First-principles data

According to r2SCAN+rVV10, K2Sc2ZrS6 (space group C2/m) has a stiffness coefficient c11 of 105 GPa, a stiffness coefficient c12 of 27.9 GPa, a stiffness coefficient c13 of 19.3 GPa, a stiffness coefficient c22 of 109 GPa, a stiffness coefficient c23 of 21.4 GPa and a stiffness coefficient c33 of 67.6 GPa.

According to HSE06+D3, tetragonal FHg (space group I4/mmm) (P = 2 GPa) (remark: doubtful: two programs disagree under rVV10) has an average distance from each atom to its closest neighbor of 2.159 Å, a shortest F–X distance (X in the first shell) of 2.159 Å and a longest center-to-vertex distance in the F coordination polyhedron of 2.159 Å.

According to r2SCAN+rVV10, monoclinic SbSi2Te3Y6 (space group C2/m) has a bulk modulus of 66 GPa.

At the r²SCAN level, TiGeSe4O12 (space group P-1) (remark: doubtful) shows a hole effective mass (harmonic mean over directions) of 2.994 mₑ.

At the r2SCAN+rVV10 level, Bi3InS6 (space group Cmc21) shows a hole effective mass along [100] of 1.1 mₑ, a m*h,∥c of 1.9 mₑ and a mh* (∥ b) of 4.2 mₑ.

At the r²SCAN level, tetragonal Al6AuCuY2 (space group P4mm) shows an interband imaginary permittivity ε″ at 3 eV of 18 and an interband imaginary permittivity ε″ at 5 eV of 6.7.

According to r²SCAN, Hf3FeB7 (space group Cmcm) has a Vzz(Fe) of -1.34 ×10²¹ V/m² and an asymmetry parameter η of the Fe EFG tensor of 0.25.

At the r2SCAN+U level, cubic LuNi2O4 (space group Fd-3m) shows a reflectance dip wavelength of 490 nm and a minimum reflectance of the dip of 4 %.